We ran HSE06+SOC on electrons in MgZnTe2 in P-4m2 and found that its Seebeck coefficient at 300 K and a carrier concentration of 1e+18 cm⁻³ is -260 uV/K, its Seebeck coefficient at 300 K and a carrier concentration of 1e+19 cm⁻³ is -99 uV/K and its Seebeck coefficient at 300 K and a carrier concentration of 1e+20 cm⁻³ is -55 uV/K.
We ran r²SCAN on intermetallic Sc₄CoIn₃ in P4/mmm and found that its on-site magnetic moment m_Co is 1.59 μ_B.
When WMo₂Se₆ (tungsten molybdenum selenide) in P3m1 is calculated with r2SCAN and r2SCAN+rVV10 (remark: signs depend on the cell's orientation), the lattice contribution to the linear electro-optic coefficient r33 is 0.02 pm/V, the lattice contribution to the linear electro-optic coefficient r22 is 0.03 pm/V, the lattice contribution to the linear electro-optic coefficient r51 is 0.01 pm/V and the lattice contribution to the linear electro-optic coefficient r13 is 0.00 pm/V.
When Al₂Co₂Ni₂CuAg in Cmmm is calculated with HSE03, the magnetic moment per atom is 0.44 μB per atom.
We ran r²SCAN on MgInCrS₄ (magnesium indium chromium sulfide) in Imma and found that its convex hull distance ΔE_hull is 24 meV atom⁻¹, its E_coh is 3.90 eV atom⁻¹ and its density is 3.67 g/cm^3.
We ran r²SCAN on intermetallic MgPdPt₆ in P4/mmm and found that its Im ε_inter at ħω = 3 eV is 11 and its Im ε_inter at ħω = 5 eV is 4.4.
We ran HSE06 on Ca on Al's site next to Y on Al's site in wurtzite AlN in P63mc (remark: shallow levels aren't counted) and found that its highest stable charge state is 1 e and its most negative thermodynamically stable charge state is -1 e.
When Si₂O₃(OH)₂ in C2 is calculated with r2SCAN+rVV10, the mean atoms-in-molecules (AIM) basin volume for H is 1.4 Å3, the mean atoms-in-molecules (AIM) basin volume for Si is 2.7 Å3 and the mean atoms-in-molecules (AIM) basin volume for O is 19.1 Å3.